With PBEsol, we obtain for monoclinic Cs₂BrClF₄ (P2/m) a unit cell volume (Z = 1) of 214.3 Å³.
Calculations on Pt3Pd3Ag3AlIn2 (Cmm2) with r2SCAN yield a unit cell volume (Z = 2) of 390.5 Å³.